Simulation summary

MgCa2Sb2 (space group P21/c)
functional: r2SCAN+rVV10 shifted to the HSE06 gap
long-wavelength refractive index: 3.04
high-frequency dielectric constant: 9.25
refractive index at a wavelength of 589 nm: 3.85
birefringence in the long-wavelength limit: 0.039
optical anisotropy Δn (589 nm): 0.055
absorption threshold for vertical transitions at α = 1 μm⁻¹: 1.98 eV